Zr2N2ClF(0001) surface [#164] by DD-RSH-CAM, with the vacuum from r²SCAN+rVV10 => surface IP (DD-RSH-CAM) 7.68 eV, surface EA (DD-RSH-CAM) 4.09 eV